DFT-r2SCAN predicts that Mo2PtCo (Pmm2, No. 25) has a softest optical mode frequency at q = 0 (negative if unstable) of 121.1 cm^-1.
DFT (LDA) gives Cu3CdTi4O12 (Im-3, No. 204) a formation enthalpy of -2.36 eV per atom.
DFT-r2SCAN gives Sc4FeRu (P4/mmm, No. 123) a ħω_p of 1.94 eV, a root-mean-square Fermi velocity of 2.19 ×10⁵ m/s, a ρλ of 33.5 ×10⁻¹⁶ Ω m², a ħω_p,min of 1.33 eV, a largest principal value of ω_p of 2.18 eV and a resistivity–mean free path product along the best axis of 27.5 ×10⁻¹⁶ Ω m².
DFT-r2SCAN gives Y4ScZn5 (P4/mmm) a principal EFG component V_zz at the Sc site of 1.06 ×10²¹ V/m², an electric field gradient asymmetry η at the scandium nucleus of 0.00, an absolute value of eQV_zz/h at the scandium nucleus of 5.62 MHz and a highest nuclear quadrupole resonance frequency of scandium of 1.20 MHz.
HSE06 with spin–orbit coupling predicts that electron carriers in chalcopyrite copper indium telluride has a largest ratio of power factor to scattering time at 300 K with a thermopower of at least 100 μV/K in magnitude of 1.1 ×10¹⁰ W/(m K² s) and a largest ratio of power factor to scattering time at 600 K with a thermopower of at least 100 μV/K in magnitude of 21 ×10¹⁰ W/(m K² s).
DFT-r2SCAN gives CaFeRhC2 (I-4m2, No. 119) a L* of 71, a redness (a*) of -3, a b* value of 5 and a CIELAB chroma C* of 5.
DFT-HSE06 predicts that Rb4Fe3F12 (C2/m, No. 12) has a largest sphere-integrated Fe moment magnitude of 4.04 μ_B and a largest sphere-integrated F moment magnitude of 0.13 μ_B.
DFT-r2SCAN gives Ti4VMn5 (P4/mmm, No. 123) a reflectivity for light of wavelength 450 nm of 49 %, a reflectivity for light of wavelength 550 nm of 46 %, a reflectivity for light of wavelength 633 nm of 48 % and a reflectivity for light of wavelength 650 nm of 49 %.